Computed values

Within r²SCAN, ordered FeSi4As1.5P2.5 (P1, no. 1) (P1 site ordering, fraction of unlike pairs = 53%) is found to have an energy relative to the P1 order with 58% unlike pairs of -5.585 meV/atom.